formula	space group	system	functional	cleavage energy [J/m²]
SnO2	P-3m1	sheet, 2 layers	CHGNet 0.3.0+D3(BJ) (machine-learned potential)	0.4